According to r2SCAN, TaCuGe₂ [#129] has a volume of the conventional unit cell of 120.5 Å³ and a number of atoms in the cell of 8. According to TM, Pd₃Si₂ [#166] has a unit cell volume (hexagonal axes) of 210.2 Å³, a number of formula units Z of 3 and a volume per atom of 14.02 Å³.